- SbBO3 (P21/c): a learned potential, harmonic, on a structure that the potential relaxed and DFT didn't zero-point energy by a learned potential 95.8 meV per atom, vibrational entropy at 298 K by a learned potential 93.0 J/(mol K)
- IrCa4Li3N4 (Pmmm): a learned potential, harmonic, on a structure that the potential relaxed and DFT didn't zero-point energy by a learned potential 60.5 meV per atom, vibrational entropy at 298 K by a learned potential 256 J/(mol K)